First-principles data

Compound; Space group; Case; Method; Remark; Result
Y6Ag5Au; Cmmm; -; r²SCAN; -; "C44 33.7 GPa; C55 34.4 GPa; C66 25.5 GPa"
La2Si2O7; P1; Mg on La's site, site 1a at 0.06 0.53 0.48, in the growth that favours it most; r2SCAN with HSE06 band edges; further charges may be stable; ΔH_f (E_F = E_VBM + E_g/2) 0.48 eV
LuVO4 (100) [I4_1/amd]/HfS2 (0001) [P-3m1]; -; -; r2SCAN+rVV10; -; "work of separation (WoS) 0.34 J/m²; d_min (film–substrate) 2.92 Å; interface dipole barrier 0.33 eV"
Sr2Cu2CoO2S2; I4/mmm; -; GW (G0W0 from r2SCAN); -; theoretical energy band gap 1.85 eV
Mn2Pd4AlSn; R-3m; -; r²SCAN; -; "slope of ln(magnetic moment) vs. ln(volume) 0.26; bulk modulus B 146 GPa"
TaCo; R-3m; -; HISS; doubtful: it relaxed to a cell whose proportions differ from the given one's by over 8%; "mean density of states in a window of roughly ±0.2 eV centred on E_F 0.446 states/eV per atom; spin polarization P close to the Fermi level 11.21 %; largest single-site spin moment (m_max) 1.977 μB; energy difference ΔE with respect to the Pnma phase -41.02 meV/atom"
La6SnP2Se3; C2/m; Sn-119 Moessbauer spectrometry; r2SCAN+rVV10; -; "δ_IS (Sn, rel. to CaSnO3 or SnO2) 2.04 mm/s; ΔE_Q(Sn) 0.11 mm/s; main component V_zz of the EFG tensor at Sn -1.32 ×10²¹ V/m²; electric field gradient asymmetry η at the tin nucleus 0.42"
BaS (100) [Fm-3m]/ZrO2 (111) [Fm-3m] heterojunction; -; -; r2SCAN+rVV10 with HSE06 band edges; -; "valence band discontinuity ΔE_v (positive if higher in the film) 1.58 eV; conduction band discontinuity ΔE_c (positive if higher in the film) -0.346 eV"